Simulation summary

Q: What does r2SCAN meta-GGA give for Ni2Si3Ti in I4/mmm, No. 139?
A: The N(E) within ~0.4 eV of E_F is 0.433 states/eV per atom.

Task: estimate the HISS result for S_O (site 2 of 3) in Cu3O5Sr2 in Cmmm, No. 65 (1/20 substitution).
Answer: N(E) within ~0.4 eV of E_F 0.110 states/eV per atom

Q: What does DFT-LDA give for IrMnO4 in Pmc2_1, No. 26?
A: The N(E) within ~0.4 eV of E_F is 0.551 states/eV per atom and the maximum local spin moment is 2.749 μ_B.

Task: estimate the DFT (PBEsol) result for RuIr3 in Pm-3m.
Answer: N(E) within ~0.4 eV of E_F 0.885 states/eV per atom

Q: What does DFT (PBEsol) give for Ca_Mg in Mg2PdSc in Cmcm, No. 63 (1/12 substitution)?
A: The N(E) within ~0.4 eV of E_F is 0.675 states/eV per atom.

Task: estimate the r²SCAN+SOC result for TaCuGe in Pnma.
Answer: N(E) within ~0.4 eV of E_F 0.196 states/eV per atom

Q: What does SOGGA give for Ni5Pd in C2/m, No. 12 (magnetic moments reversed on every other (010) plane)?
A: The N(E) within ~0.4 eV of E_F is 2.230 states/eV per atom and the maximum local spin moment is 0.355 μ_B.

Task: estimate the vdW-DF3-opt1 result for B2 RuAl in Pm-3m.
Answer: N(E) within ~0.4 eV of E_F 0.772 states/eV per atom

Task: estimate the r2SCAN meta-GGA result for La6PdPt2Ru in R3, No. 146.
Answer: N(E) within ~0.4 eV of E_F 0.781 states/eV per atom

Q: What does LAK give for C3Nb5Ta in Cm, No. 8?
A: The N(E) within ~0.4 eV of E_F is 0.400 states/eV per atom.

Task: estimate the r²SCAN+SOC result for W_Nb (3-fold site) in CCuNb2S2 in P3m1, No. 156 (1/8 substitution).
Answer: N(E) within ~0.4 eV of E_F 0.266 states/eV per atom

Task: estimate the DFT-LDA result for molybdenum monophosphide in P3m1, No. 156.
Answer: N(E) within ~0.4 eV of E_F 0.415 states/eV per atom

Q: What does r²SCAN+rVV10 give for S_O in AuFe3O in Cmcm, No. 63 (1/6 substitution)?
A: The N(E) within ~0.4 eV of E_F is 0.481 states/eV per atom, the spin polarization P close to the Fermi level is -58.13 %, the net magnetic moment of the simulation cell (spin only) is 57.16 μ_B and the maximum local spin moment is 3.242 μ_B.

Q: What does r²SCAN+rVV10 give for BiPd2Te3 in P-3m1, No. 164?
A: The N(E) within ~0.4 eV of E_F is 0.461 states/eV per atom.

Task: estimate the DFT-LDA result for CoMo2Rh in I4/mmm, No. 139.
Answer: N(E) within ~0.4 eV of E_F 0.744 states/eV per atom

Q: What does r²SCAN+rVV10 give for neutral V_Bi in BiCo2MgO6 in R3, No. 146 (supercell size: 40 atoms)?
A: The N(E) within ~0.4 eV of E_F is 0.257 states/eV per atom, the spin polarization P close to the Fermi level is -39.00 %, the net magnetic moment of the simulation cell (spin only) is 1.518 μ_B and the maximum local spin moment is 0.210 μ_B.

Q: What does SG4 give for Y6Ge2As3Se in P-1?
A: The N(E) within ~0.4 eV of E_F is 0.367 states/eV per atom.

Task: estimate the HSE06+D3(BJ) result for MoNbS8TaZr in Pmm2, No. 25.
Answer: N(E) within ~0.4 eV of E_F 0.202 states/eV per atom, spin polarization P close to the Fermi level 29.91 % and maximum local spin moment 0.444 μ_B

Task: estimate the SOGGA result for MgMn2Zn4O7 in R3m (on the lattice of MgCd2Zn4O7).
Answer: N(E) within ~0.4 eV of E_F 0.098 states/eV per atom, spin polarization P close to the Fermi level 81.54 % and maximum local spin moment 4.339 μ_B

Task: estimate the DFT (PBEsol) result for InNiRhZr in F-43m, No. 216.
Answer: N(E) within ~0.4 eV of E_F 0.784 states/eV per atom

Task: estimate the OFR2 result for neutral V_Se (site 2 of 3) in SSe3TaW in P-6m2, No. 187 (supercell size: 36 atoms).
Answer: N(E) within ~0.4 eV of E_F 0.327 states/eV per atom

Q: What does MS0 give for B2CLu in Pbam, No. 55?
A: The N(E) within ~0.4 eV of E_F is 0.175 states/eV per atom.

Q: What does r2SCAN meta-GGA give for Mo3NNi2 in P4_132, No. 213 (remark: doubtful: the average over energy may be far from the value at the Fermi level itself, and can even change the other way)?
A: The N(E) within ~0.4 eV of E_F is 0.604 states/eV per atom.

Q: What does optB88-vdW give for MoCu in Pnma?
A: The N(E) within ~0.4 eV of E_F is 0.684 states/eV per atom.